Computed values

Compound; Space group; Functional; r²SCAN-calculated harmonic lattice heat capacity Cv at 298 K [J/(mol K)]
Ba2PtGaO2; P4/nmm, No. 129; r²SCAN, harmonic, at constant volume; 139.8
HfTiN; Cmmm, No. 65; r²SCAN, harmonic, at constant volume; 60.9
schiavinatoite (NbBO4); -; r²SCAN, harmonic, at constant volume; 88.8
V6CoNi; Pm-3; r²SCAN, harmonic, at constant volume; 180.0